First-principles data

rhombohedral lanthanum yttrium scandium selenide (LaY$_{2}$ScSe$_{6}$) (space group R3), mobile holes (h⁺) / HSE06+SOC / maximum PF/τ at 300 K 5.5 ×10¹⁰ W/(m K² s) / maximum PF/τ at 600 K 16 ×10¹⁰ W/(m K² s) / maximum PF/τ at 900 K 24 ×10¹⁰ W/(m K² s)